Computed values

With PET-OMat-S (machine-learned potential), we obtain for Ta5Sn2C3 [R-3m] an average volume per atom of 14.8 A^3/atom.